First-principles data

Within r²SCAN, Th2Zn2In (No. 65) is found to have a nearest-neighbour Zn–Zn distance of 2.66 Å, a closest Zn–In contact distance of 2.91 Å and a closest Th–Zn contact distance of 3.09 Å.

Within r²SCAN, MoPd5Au2 (No. 139) is found to have a closest Mo–Pd contact distance of 2.72 Å, a nearest-neighbour Pd–Pd distance of 2.72 Å and a nearest-neighbour Au–Au distance of 2.81 Å.

Na2SiP2 (Ibam) was studied in r²SCAN, where its closest Si–P contact distance equals 2.26 Å and its closest Na–P contact distance equals 2.89 Å.

Pd5Ag4Zn (P4/mmm) was studied in r²SCAN, where its closest Pd–Zn contact distance equals 2.58 Å and its closest Pd–Ag contact distance equals 2.81 Å.

SrAs2O6 (No. 193) was studied in r²SCAN, where its closest As–O contact distance equals 1.84 Å and its closest Sr–O contact distance equals 2.52 Å.

Within r²SCAN, HfAuZn11 (No. 12) is found to have a nearest-neighbour Zn–Zn distance of 2.49 Å, a closest Au–Zn contact distance of 2.58 Å and a closest Hf–Zn contact distance of 3.05 Å.

ScMgNiCu (F-43m) was studied in r²SCAN, where its closest Mg–Ni contact distance equals 2.71 Å, its closest Sc–Cu contact distance equals 2.71 Å and its closest Sc–Ni contact distance equals 2.71 Å.

Ba2MnTeSe2 (No. 62) was studied in r2SCAN+rVV10, where its closest Mn–Se contact distance equals 2.50 Å, its closest Mn–Te contact distance equals 2.72 Å and its closest Ba–Se contact distance equals 3.26 Å.

Within r²SCAN, K2Li2GeO4 (P-1) is found to have a closest Ge–O contact distance of 1.73 Å, a closest Li–O contact distance of 1.85 Å and a closest K–O contact distance of 2.63 Å.

Ce2H2I3Cl (No. 156) was studied in r2SCAN+rVV10, where its closest Ce–H contact distance equals 2.38 Å, its closest Ce–Cl contact distance equals 2.91 Å, its closest H–I contact distance equals 3.20 Å and its closest Ce–I contact distance equals 3.23 Å.

NaLa6FeI12 (No. 148) was studied in r2SCAN+rVV10, where its closest La–Fe contact distance equals 2.85 Å, its closest Na–I contact distance equals 3.18 Å and its closest La–I contact distance equals 3.22 Å.

smirnite (Bi2O2(TeO3)) was studied in r2SCAN+rVV10, where its closest Te–O contact distance equals 1.87 Å and its closest Bi–O contact distance equals 2.06 Å.

Within r2SCAN+rVV10, ordered Cs0.5Li0.5AcSe2 (No. 63) is found to have a closest Li–Se contact distance of 2.56 Å, a closest Ac–Se contact distance of 3.05 Å and a closest Cs–Se contact distance of 3.65 Å.

Within r²SCAN, TaRu3 (Pnma) is found to have a nearest-neighbour Ru–Ru distance of 2.65 Å and a closest Ta–Ru contact distance of 2.67 Å.

Within r²SCAN, Mn5Fe2 (No. 15) is found to have a nearest-neighbour Fe–Fe distance of 2.45 Å and a nearest-neighbour Mn–Mn distance of 2.51 Å.

Ta2Nb10InSn3 (No. 47) was studied in r²SCAN, where its nearest-neighbour Nb–Nb distance equals 2.55 Å, its nearest-neighbour Ta–Ta distance equals 2.68 Å, its closest Nb–Sn contact distance equals 2.95 Å, its closest Ta–Sn contact distance equals 2.95 Å and its closest Nb–In contact distance equals 2.96 Å.